Simulation summary

Within rMS-RPBEl, ScMnPd4 [F-43m, #216] is found to have a cell volume (Z = 4) of 400.4 Å³. Within r2SCAN+U, paramontroseite vanadium dioxide is found to have a unit cell volume of 128.9 Å³ and a number of atoms in the cell of 12. Within r2SCAN+rVV10, rhombohedral bismuth selenide [R-3m, #166] is found to have a volume of the unit cell (hexagonal axes) of 436.2 Å³, a number of formula units Z of 3 and a volume per atom of 29.08 Å³. Within r²SCAN, KMo2O5 [Pnma] is found to have a unit cell volume of 446.1 Å³ and a number of atoms in the cell of 32. Within r²SCAN, SiO2 [C2/c] is found to have a unit cell volume (24 atoms) of 347.6 Å³. rocksalt barium sulfide was studied in GGA-PBEsol, where its unit cell volume (Z = 4) equals 255.1 Å³. Within r²SCAN, W3Mo [Cmcm, #63] is found to have a cell volume of 253.4 Å³ and a number of formula units Z of 4. Within GGA-PBEsol, ordered Ga0.25Al0.75N [Cc, #9] is found to have a volume of the unit cell of 342.3 Å³ and a number of atoms in the cell of 32. Zn2InNO2 [Cmc2_1, #36] was studied in GGA-PBEsol, where its unit-cell volume equals 311.6 Å³, its number of formula units Z equals 4 and its volume per atom equals 12.98 Å³. Within AM05, SrMgCd2Zn2 [P-3m1, #164] is found to have a unit cell volume (Z = 1) of 134.4 Å³ and a volume per atom of 22.41 Å³. Within GGA-PBEsol, InAlPSb [P222_1, #17] is found to have a unit-cell volume of 215.4 Å³ and a number of formula units Z of 2. Within PBE+D3(BJ), rocksalt gallium arsenide [Fm-3m, #225] is found to have a unit cell volume of 151.1 Å³ and a number of formula units Z of 4. Within PBE+D3, rocksalt cesium chloride (remark: doubtful) is found to have a unit cell volume (8 atoms) of 318.9 Å³. Within r²SCAN, Ba2In5Ga3 [P-4m2] is found to have a unit-cell volume of 272.1 Å³, a number of formula units Z of 1 and a volume per atom of 27.21 Å³. Within GGA-PBE, TiCu2Al [P4/mmm] is found to have a cell volume V of 56.30 Å³, a number of formula units Z of 1 and a volume per atom of 14.08 Å³. MgSiO3 post-perovskite [Cmcm] was studied in rigid-ion Morse (force field), where its cell volume equals 173.9 Å³ and its number of atoms in the cell equals 20.